According to DFT-PBEsol, B2 PdCu (space group Pm-3m) has a unit cell volume of 26.16 Å³, a number of atoms in the cell of 2 and a volume per atom of 13.08 Å³.

According to RPBE, chalcopyrite AlCuSe2 has a cell volume of 380.2 Å³ and a number of formula units Z of 4.

According to r²SCAN+U, MnO2H (space group P21, monoclinic) has a cell volume V of 66.96 Å³ and a number of formula units Z of 2.

According to PBE+D3(BJ), Mg4ZnSe5 (space group I4/m) has a cell volume V of 404.3 Å³ and a number of formula units Z of 2.